Computed values

| Crystal | Symmetry | Theory | Result |
|---|---|---|---|
| cubic Mg₂₃Y₆Si | Fm-3m, No. 225 | r²SCAN | free-carrier plasma frequency 2.56 eV; RMS Fermi velocity 3.35 ×10⁵ m/s; resistivity–mean free path product (ρλ) 28.8 ×10⁻¹⁶ Ω m² |
| Sc5Ru3 | P63/mcm | r²SCAN | free-carrier plasma frequency 2.61 eV; RMS Fermi velocity 2.75 ×10⁵ m/s; resistivity–mean free path product (ρλ) 21.4 ×10⁻¹⁶ Ω m²; lowest plasma frequency ωp 2.11 eV; maximum plasma frequency 3.40 eV; ρλ along the most favorable axis 12.2 ×10⁻¹⁶ Ω m² |
| orthorhombic MnSc₂Si | Amm2, No. 38 | r²SCAN | free-carrier plasma frequency 3.23 eV; RMS Fermi velocity 3.49 ×10⁵ m/s; resistivity–mean free path product (ρλ) 18.7 ×10⁻¹⁶ Ω m²; lowest plasma frequency ωp 1.57 eV; maximum plasma frequency 4.90 eV; ρλ along the most favorable axis 9.40 ×10⁻¹⁶ Ω m² |
| ZnMo6Te6 | C2 | r²SCAN+rVV10 | free-carrier plasma frequency 1.04 eV; RMS Fermi velocity 3.54 ×10⁵ m/s; resistivity–mean free path product (ρλ) 214 ×10⁻¹⁶ Ω m²; lowest plasma frequency ωp 0.23 eV; maximum plasma frequency 1.76 eV; ρλ along the most favorable axis 82.6 ×10⁻¹⁶ Ω m² |
| Nb2CrSi2 | P4/mbm | r²SCAN | free-carrier plasma frequency 2.74 eV; RMS Fermi velocity 3.12 ×10⁵ m/s; resistivity–mean free path product (ρλ) 24.6 ×10⁻¹⁶ Ω m²; lowest plasma frequency ωp 2.41 eV; maximum plasma frequency 3.30 eV; ρλ along the most favorable axis 18.9 ×10⁻¹⁶ Ω m² |
| Sr2Pd6As5 | I4/mmm | r²SCAN | free-carrier plasma frequency 4.27 eV; RMS Fermi velocity 5.27 ×10⁵ m/s; resistivity–mean free path product (ρλ) 14.9 ×10⁻¹⁶ Ω m²; lowest plasma frequency ωp 3.62 eV; maximum plasma frequency 4.56 eV; ρλ along the most favorable axis 13.4 ×10⁻¹⁶ Ω m² |
| hexagonal Mn₃Sc₂Si | P6₃/mmc, No. 194 | r²SCAN | free-carrier plasma frequency 2.18 eV; RMS Fermi velocity 2.07 ×10⁵ m/s; resistivity–mean free path product (ρλ) 23.6 ×10⁻¹⁶ Ω m²; lowest plasma frequency ωp 1.67 eV; maximum plasma frequency 2.94 eV; ρλ along the most favorable axis 14.3 ×10⁻¹⁶ Ω m² |
| cubic Laves phase Mn₂Dy | - | r²SCAN | free-carrier plasma frequency 1.37 eV; RMS Fermi velocity 1.61 ×10⁵ m/s; resistivity–mean free path product (ρλ) 45.3 ×10⁻¹⁶ Ω m² |
| orthorhombic SnAu₂Pd₂ | Imma, No. 74 | r²SCAN | free-carrier plasma frequency 6.01 eV; RMS Fermi velocity 7.79 ×10⁵ m/s; resistivity–mean free path product (ρλ) 11.3 ×10⁻¹⁶ Ω m²; lowest plasma frequency ωp 5.31 eV; maximum plasma frequency 6.81 eV; ρλ along the most favorable axis 9.37 ×10⁻¹⁶ Ω m² |
| HfTa4Nb3 | P4/mmm | r²SCAN | free-carrier plasma frequency 7.12 eV; RMS Fermi velocity 5.10 ×10⁵ m/s; resistivity–mean free path product (ρλ) 5.22 ×10⁻¹⁶ Ω m²; lowest plasma frequency ωp 6.78 eV; maximum plasma frequency 7.29 eV; ρλ along the most favorable axis 5.03 ×10⁻¹⁶ Ω m² |
| monoclinic Zn₂Sb | C2/m, No. 12 | r²SCAN | free-carrier plasma frequency 6.74 eV; RMS Fermi velocity 10.4 ×10⁵ m/s; resistivity–mean free path product (ρλ) 12.2 ×10⁻¹⁶ Ω m²; lowest plasma frequency ωp 4.59 eV; maximum plasma frequency 9.17 eV; ρλ along the most favorable axis 7.25 ×10⁻¹⁶ Ω m² |
| tetragonal RhNi₄Ca₂As₃ | P-4m2, No. 115 | r²SCAN | free-carrier plasma frequency 3.22 eV; RMS Fermi velocity 2.94 ×10⁵ m/s; resistivity–mean free path product (ρλ) 15.4 ×10⁻¹⁶ Ω m²; lowest plasma frequency ωp 1.24 eV; maximum plasma frequency 3.85 eV; ρλ along the most favorable axis 11.0 ×10⁻¹⁶ Ω m² |
| tetragonal InAu₄Sr₂Ge₃ | P-4m2, No. 115 | r²SCAN | free-carrier plasma frequency 4.95 eV; RMS Fermi velocity 7.52 ×10⁵ m/s; resistivity–mean free path product (ρλ) 15.5 ×10⁻¹⁶ Ω m²; lowest plasma frequency ωp 4.18 eV; maximum plasma frequency 5.29 eV; ρλ along the most favorable axis 13.4 ×10⁻¹⁶ Ω m² |
| monoclinic Zr₆NiN₃ | P2₁/m, No. 11 | r²SCAN | free-carrier plasma frequency 2.23 eV; RMS Fermi velocity 2.46 ×10⁵ m/s; resistivity–mean free path product (ρλ) 27.0 ×10⁻¹⁶ Ω m²; lowest plasma frequency ωp 1.54 eV; maximum plasma frequency 3.00 eV; ρλ along the most favorable axis 16.1 ×10⁻¹⁶ Ω m² |
| tetragonal RhRuTiHf | P4mm, No. 99 | r²SCAN | free-carrier plasma frequency 4.86 eV; RMS Fermi velocity 4.65 ×10⁵ m/s; resistivity–mean free path product (ρλ) 10.3 ×10⁻¹⁶ Ω m²; lowest plasma frequency ωp 4.37 eV; maximum plasma frequency 5.08 eV; ρλ along the most favorable axis 9.08 ×10⁻¹⁶ Ω m² |
| monoclinic Y₁₀Sb₃Se₇ | C2/m, No. 12 | r²SCAN+rVV10 | free-carrier plasma frequency 4.38 eV; RMS Fermi velocity 6.58 ×10⁵ m/s; resistivity–mean free path product (ρλ) 18.0 ×10⁻¹⁶ Ω m²; lowest plasma frequency ωp 4.01 eV; maximum plasma frequency 4.61 eV; ρλ along the most favorable axis 16.4 ×10⁻¹⁶ Ω m² |
| tetragonal Zn₅Pd₄Ni | P4/mmm, No. 123 | r²SCAN | free-carrier plasma frequency 6.46 eV; RMS Fermi velocity 8.23 ×10⁵ m/s; resistivity–mean free path product (ρλ) 10.2 ×10⁻¹⁶ Ω m²; lowest plasma frequency ωp 5.05 eV; maximum plasma frequency 7.07 eV; ρλ along the most favorable axis 8.31 ×10⁻¹⁶ Ω m² |
| tetragonal Sn₄Ga₃AuBa₂ | P-4m2, No. 115 | r²SCAN | free-carrier plasma frequency 4.52 eV; RMS Fermi velocity 8.32 ×10⁵ m/s; resistivity–mean free path product (ρλ) 22.7 ×10⁻¹⁶ Ω m²; lowest plasma frequency ωp 1.54 eV; maximum plasma frequency 5.43 eV; ρλ along the most favorable axis 16.3 ×10⁻¹⁶ Ω m² |
| monoclinic In₂MgLa₂ | C2/m, No. 12 | r²SCAN | free-carrier plasma frequency 2.09 eV; RMS Fermi velocity 3.06 ×10⁵ m/s; resistivity–mean free path product (ρλ) 38.0 ×10⁻¹⁶ Ω m²; lowest plasma frequency ωp 1.74 eV; maximum plasma frequency 2.26 eV; ρλ along the most favorable axis 31.4 ×10⁻¹⁶ Ω m² |
| monoclinic Zn₁₁MnSc | C2/m, No. 12 | r²SCAN | free-carrier plasma frequency 3.47 eV; RMS Fermi velocity 5.42 ×10⁵ m/s; resistivity–mean free path product (ρλ) 24.4 ×10⁻¹⁶ Ω m²; lowest plasma frequency ωp 3.08 eV; maximum plasma frequency 4.00 eV; ρλ along the most favorable axis 19.8 ×10⁻¹⁶ Ω m² |
| hexagonal SnTi₄Hf | P6/mmm, No. 191 | r²SCAN | free-carrier plasma frequency 1.62 eV; RMS Fermi velocity 2.52 ×10⁵ m/s; resistivity–mean free path product (ρλ) 50.2 ×10⁻¹⁶ Ω m²; lowest plasma frequency ωp 1.49 eV; maximum plasma frequency 1.68 eV; ρλ along the most favorable axis 47.7 ×10⁻¹⁶ Ω m² |
| rhombohedral Y₂AsSe | R-3m, No. 166 | r²SCAN | free-carrier plasma frequency 4.67 eV; RMS Fermi velocity 7.63 ×10⁵ m/s; resistivity–mean free path product (ρλ) 18.1 ×10⁻¹⁶ Ω m²; lowest plasma frequency ωp 4.47 eV; maximum plasma frequency 4.76 eV; ρλ along the most favorable axis 17.7 ×10⁻¹⁶ Ω m² |
| rhombohedral Fe₇Y₂ | R-3m, No. 166 | r²SCAN | free-carrier plasma frequency 3.10 eV; RMS Fermi velocity 3.03 ×10⁵ m/s; resistivity–mean free path product (ρλ) 20.6 ×10⁻¹⁶ Ω m²; lowest plasma frequency ωp 2.61 eV; maximum plasma frequency 3.31 eV; ρλ along the most favorable axis 18.8 ×10⁻¹⁶ Ω m² |
| monoclinic ordered PdIn₀.₅Ga₀.₅ | P2₁, No. 4 | r²SCAN | free-carrier plasma frequency 4.85 eV; RMS Fermi velocity 7.18 ×10⁵ m/s; resistivity–mean free path product (ρλ) 15.6 ×10⁻¹⁶ Ω m²; lowest plasma frequency ωp 4.71 eV; maximum plasma frequency 5.02 eV; ρλ along the most favorable axis 14.6 ×10⁻¹⁶ Ω m² |